First-principles data

[r2SCAN with independent particles and HSE06's gap, at long wavelengths] Mg2CdO3 in P-3m1, gap: HSE06, wavelength: 589, thickness: 500: long-wavelength refractive index (IPA) = 1.88, static birefringence Δn (IPA) = 0.057
[r2SCAN with independent particles and HSE06's gap, at long wavelengths] CdGaSbTe in R3m, gap: HSE06, wavelength: 589, thickness: 500: long-wavelength refractive index (IPA) = 3.36, static birefringence Δn (IPA) = 0.185